Y2Pt3Zn in No. 69; r2SCAN meta-GGA; energy above hull: 120 meV/atom; cohesive energy: 5.50 eV/atom; states at Fermi level: 0.62 per eV per atom; unenhanced Sommerfeld coefficient: 8.82 mJ/(mol K²); density: 11.39 g/cm³; formation energy with spin-orbit coupling: -1.009 eV/atom
Bi2ZnSnO6 in No. 14; r2SCAN meta-GGA; isochoric heat capacity (50 K): 52 J/(mol K); isochoric heat capacity (100 K): 108 J/(mol K); isochoric heat capacity (200 K): 178 J/(mol K); isochoric heat capacity (298 K): 209 J/(mol K); isochoric heat capacity (600 K): 238 J/(mol K); isochoric heat capacity (1000 K): 245 J/(mol K)
amorphous hafnium yttrium zirconium oxynitride (Y/(Hf+Y+Zr) = 0.19, Zr/(Hf+Y+Zr) = 0.14, N/(N+O) = 0.47); r²SCAN+rVV10 (remark: a learned potential made the glass); vibrational entropy at 300 K: 2.50 k_B per atom; zero-point energy: 66.0 meV/atom
Sc6Mo7 in No. 166; r2SCAN meta-GGA; energy above hull: 99 meV/atom; cohesive energy: 4.79 eV/atom; states at Fermi level: 1.14 per eV per atom; unenhanced Sommerfeld coefficient: 35.1 mJ/(mol K²); density: 6.34 g/cm³